V2O5 (vanadium pentoxide) (P4/n), (001) surface / r2SCAN+U / ΔE_H* (anion site): -0.60 eV